Compound; Symmetry; Case; Theory; Remark; Result
diamond cubic Si; Fd-3m; P on Si's site next to a vacancy of Si; DFT-HSE06; the host may rearrange around v_Si(-2); E_bind (Fermi level at the conduction band minimum, positive = bound) 1.47 eV
molybdenite (MoS2); P6_3/mmc, hexagonal; P–Cl complex (P(S)–Cl(S)); DFT-r2SCAN; -; "E_bind ((Cl(S)–P(S))^{0} formed from Cl(S)^{+} + P(S)^{-}, positive = bound) 0.47 eV; E_bind ((Cl(S)–P(S))^{-} formed from Cl(S)^{0} + P(S)^{-}, positive = bound) 0.03 eV"
beta-Si3N4; P63/m; vacancy of Si next to interstitial O; DFT-r2SCAN; "the host may rearrange around v_Si–O_i(-5); v_Si–O_i(-5) may not be converged; v_Si–O_i can rearrange into a lower defect; v_Si can rearrange into a lower defect; the host may rearrange around O_i(-2)"; E_bind ((V(Si)–O(i))^{5-} formed from V(Si)^{3-} + O(i)^{2-}, positive = bound) -1.01 eV
θ-Al2O3; C2/m, monoclinic; vacancy–N complex (V(O)–N(O)); DFT-HSE06; a lower state of N_O–v_O(+2) may be missing; E_bind ((N(O)–V(O))^{2+} formed from N(O)^{0} + V(O)^{2+}, positive = bound) 0.13 eV
ZB GaAs; -; Sn–Se complex (Sn(Ga)–Se(As)); DFT-HSE06; -; "E_bind (Fermi level at the valence band maximum, positive = bound) -0.48 eV; E_bind (Fermi level in the middle of the gap, positive = bound) -0.48 eV; E_bind (Fermi level at the conduction band minimum, positive = bound) 0.15 eV; E_bind (neutral defects, positive = bound) 0.15 eV"
monoclinic HfO2; P21/c; Al on Hf's site next to La on Hf's site; DFT-HSE06; -; "E_bind (Fermi level in the middle of the gap, positive = bound) 0.42 eV; E_bind (Fermi level at the conduction band minimum, positive = bound) 0.42 eV"
quartz (SiO2); P3_221, trigonal; vacancy–C complex (V(O)–C(Si)); PBE0; "C_Si–v_O(0) may not be converged; C_Si–v_O(0) has rearranged away from the named sites"; E_bind ((C(Si)–V(O))^{0} formed from C(Si)^{0} + V(O)^{0}, positive = bound) 0.62 eV
monoclinic ZrO2; -; Ta–Sc complex (Ta(Zr)–Sc(Zr)); DFT-HSE06; the host may rearrange around Sc_Zr(+1); E_bind (Fermi level at the host's own trapped hole's level, positive = bound) -0.02 eV
4H-SiC; -; N–Cl complex (N(i)–Cl(C)); DFT-HSE06; "Cl_C–N_i(+2) is lower with its parts further apart; N_i can rearrange into a lower defect"; E_bind ((Cl(C)–N(i))^{2+} formed from Cl(C)^{2+} + N(i)^{0}, positive = bound) 1.12 eV
zinc-blende InP; F-43m; Be on In's site next to N on P's site; DFT-r2SCAN; -; E_bind ((Be(In)–N(P))^{-} formed from Be(In)^{-} + N(P)^{0}, positive = bound) -0.13 eV
wurtzite GaN; -; Li–P complex (Li(i)–P(N)); DFT-HSE06; -; "E_bind (Fermi level at the valence band maximum, positive = bound) 0.09 eV; E_bind (Fermi level in the middle of the gap, positive = bound) 0.25 eV; E_bind (Fermi level at the conduction band minimum, positive = bound) 0.25 eV; E_bind (neutral defects, positive = bound) 0.25 eV"
zinc-blende GaP; F-43m; S on P's site next to S on P's site; DFT-HSE06; -; "E_bind (Fermi level at the valence band maximum, positive = bound) -0.33 eV; E_bind (Fermi level in the middle of the gap, positive = bound) -0.33 eV"
Cu2O; Pn-3m, cubic; Zn–N complex (Zn(Cu)–N(O)); DFT-r2SCAN; -; E_bind ((N(O)–Zn(Cu))^{0} formed from N(O)^{-} + Zn(Cu)^{+}, positive = bound) 0.76 eV
α-quartz GeO2; P3_121, trigonal; H–Al complex (H(i)–Al(Ge)); PBE0; -; "E_bind ((Al(Ge)–H(i))^{+} formed from Al(Ge)^{0} + H(i)^{+}, positive = bound) 0.44 eV; E_bind ((Al(Ge)–H(i))^{0} formed from Al(Ge)^{-} + H(i)^{+}, positive = bound) 1.29 eV"
diamond-cubic Ge; -; Li–In complex (Li(i)–In(Ge)); DFT-HSE06; -; E_bind ((In(Ge)–Li(i))^{0} formed from In(Ge)^{-} + Li(i)^{+}, positive = bound) 0.38 eV
zircon-type HfSiO4; -; oxygen–hafnium divacancy (V(O)–V(Hf)); DFT-HSE06; "v_Hf–v_O(-4) may not be converged; v_Hf(-4) may not be converged; some electrons of v_O(-3) may be the host's own"; E_bind (Fermi level at the conduction band minimum, positive = bound) -1.46 eV
zinc-blende AlAs; F-43m; O on As's site next to a vacancy of Al; DFT-HSE06; "v_Al(+1) can rearrange into a lower defect; v_Al can rearrange into a lower defect"; E_bind (Fermi level at the valence band maximum, positive = bound) 1.35 eV
sinoite (Si2N2O); -; H–P complex (H(i)–P(Si)); DFT-HSE06; P_Si–H_i(+2) is lower with its parts further apart; E_bind ((P(Si)–H(i))^{2+} formed from P(Si)^{+} + H(i)^{+}, positive = bound) -0.97 eV
w-AlN; -; O–Ca complex (O(N)–Ca(Al)); PBE0; -; "E_bind ((Ca(Al)–O(N))^{+} formed from Ca(Al)^{0} + O(N)^{+}, positive = bound) 0.93 eV; E_bind ((Ca(Al)–O(N))^{0} formed from Ca(Al)^{-} + O(N)^{+}, positive = bound) 1.45 eV"
HfZrO4; Pc, monoclinic; Y–La complex (Y(Zr)–La(Zr)), an ordered alloy; PBE0; -; "E_bind ((La(Zr)–Y(Zr))^{0} formed from La(Zr)^{0} + Y(Zr)^{0}, positive = bound) 0.67 eV; E_bind ((La(Zr)–Y(Zr))^{2-} formed from La(Zr)^{-} + Y(Zr)^{-}, positive = bound) -0.15 eV"
beta-Ga2O3; C2/m; Be on Ga's site next to Cl on O's site; DFT-HSE06; -; "E_bind (Fermi level at the host's own trapped hole's level, positive = bound) 0.56 eV; E_bind (Fermi level in the middle of the gap, positive = bound) 1.41 eV; E_bind (Fermi level at the conduction band minimum, positive = bound) 1.41 eV; E_bind (neutral defects, positive = bound) 4.40 eV"
wurtzite BeO; P6_3mc, hexagonal; vacancy–Li complex (V(Be)–Li(Be)); DFT-r2SCAN; "Li_Be–v_Be(+1) can rearrange into a lower defect; Li_Be–v_Be can rearrange into a lower defect"; E_bind ((Li(Be)–V(Be))^{+} formed from Li(Be)^{0} + V(Be)^{+}, positive = bound) 0.18 eV
wurtzite ZnO; -; Li–Li complex (Li(i)–Li(Zn)); DFT-r2SCAN; Li_Zn probably holds its hole too weakly here; E_bind ((Li(Zn)–Li(i))^{0} formed from Li(Zn)^{-} + Li(i)^{+}, positive = bound) 0.82 eV